Within r²SCAN, the 99Ru Mössbauer spectrum of Sc4RuRh2Sn (R-3m) is found to have an isomer shift (IS) at the Ru site relative to Ru metal of -0.12 mm/s, a Ru quadrupole coupling constant of 0.26 mm/s, an EFG tensor eigenvalue V<sub>zz</sub> for Ru of 3.35 ×10²¹ V/m² and a quadrupole asymmetry parameter for ruthenium of 0.00.

Diffusion of interstitial Be in zinc-blende InP (q = +2) was studied in HSE, where its E<sub>mig</sub> for diffusion in three dimensions equals 1.08 eV.

Within r²SCAN, Cs2PbHgCl6 (Fm-3m) is found to have a cell volume per atom of 33.1 Å³ per atom.

Within LDA, YZn2Ge (P4/mmm) (+0.8% biaxial strain in the (001) plane) is found to have a lowest zone-centre optic mode frequency (negative when imaginary) of 83.00 cm^-1.